Crystal & Space group & Method & Result \\
\hline
bct In & - & LDA & unit cell volume 49.23 Å³; number of atoms in the cell 2 \\
Pr2Mo3O12 & C2/c & r²SCAN & cell volume V (Z = 4) 1009 Å³ \\
H$_{2}$IrRh$_{2}$ & I4/mmm, No. 139 & PBEsol & volume of the unit cell (Z = 2) 91.90 Å³; volume per atom 9.190 Å³ \\
Pd6CuGa & P4/mmm & r²SCAN & conventional cell volume (8 atoms) 115.2 Å³ \\
Ca2Sn3 & Immm & SOGGA & unit cell volume (Z = 2) 284.2 Å³ \\
Al$_{4}$S$_{2}$Se$_{3}$ & C2/m, No. 12 & r²SCAN & conventional cell volume 352.5 Å³; number of atoms in the cell 18 \\
MgO$_{2}$Zn & R$\bar{3}$m, No. 166 & revPBE+D3(BJ) & unit-cell volume (hexagonal axes) 114.7 Å³; number of formula units Z 3 \\
B$_{4}$Mn & P6$_{3}$/mmc, No. 194 & r²SCAN & cell volume V (Z = 2) 71.70 Å³; volume per atom 7.170 Å³ \\
S$_{3}$SiZn & Cc, No. 9 & PET-OMAD-S+D3(BJ) (machine-learned potential) & unit cell volume (Z = 4) 385.1 Å³; volume per atom 19.25 Å³ \\
N$_{8}$Si$_{5}$Sr$_{2}$ & Cc, No. 9 & r2SCAN+rVV10 & unit-cell volume 744.0 Å³; number of atoms in the cell 60 \\
AlH$_{6}$La & R$\bar{3}$m, No. 166 & PET-OMat-S (machine-learned potential) & volume of the unit cell (hexagonal axes) 224.7 Å³; number of atoms in the cell 24; volume per atom 9.363 Å³ \\
Ti4SnGeAs2Te4 & I-42m & HSE06+D3(BJ) & volume of the unit cell 453.6 Å³; number of formula units Z 2 \\
Pd6Au2O9 & P-1 & r²SCAN & conventional cell volume (34 atoms) 446.4 Å³ \\
Zr2TiNi3PdAs4 & Pm & r²SCAN & unit-cell volume 177.0 Å³; number of formula units Z 1 \\
TaNbP2 & P3m1 & PET-OMat-S (machine-learned potential) & unit-cell volume 77.19 Å³; number of atoms in the cell 4 \\
Mo4Rh8CoNi3 & Cm & r²SCAN & unit-cell volume (32 atoms) 426.3 Å³ \\